Computed values

orthorhombic Cs₂CdClI₃ in Immm was studied in HSE06, where its volume of the unit cell (14 atoms) equals 625.8 Å³ and its volume per atom equals 44.70 Å³.

monoclinic chromium zirconium vanadium carbide (Cr₄ZrVC₄) in C2/m was studied in PBE, where its unit cell volume equals 210.5 Å³, its number of formula units Z equals 2 and its volume per atom equals 10.52 Å³.